r2SCAN+rVV10 predicts that Y2Se3 [Fddd] has a one-dimensional rms displacement of Y atoms at 298 K of 0.093 Å and a one-dimensional rms displacement of Se atoms at 298 K of 0.095 Å.
r2SCAN gives ordered AgIn0.5Ga0.5S2 [I-4, tetragonal] a one-dimensional rms displacement of Ag atoms at 298 K of 0.177 Å, a one-dimensional rms displacement of In atoms at 298 K of 0.117 Å, a one-dimensional rms displacement of Ga atoms at 298 K of 0.109 Å and a one-dimensional rms displacement of S atoms at 298 K of 0.121 Å.
r2SCAN gives SmEr3S6 [P2_1/m, monoclinic] a one-dimensional rms displacement of Sm atoms at 298 K of 0.081 Å, a one-dimensional rms displacement of Er atoms at 298 K of 0.084 Å and a one-dimensional rms displacement of S atoms at 298 K of 0.085 Å.
r2SCAN gives CuGa5Se8 [P-42m, tetragonal] a one-dimensional rms displacement of Cu atoms at 298 K of 0.132 Å, a one-dimensional rms displacement of Ga atoms at 298 K of 0.101 Å and a one-dimensional rms displacement of Se atoms at 298 K of 0.100 Å.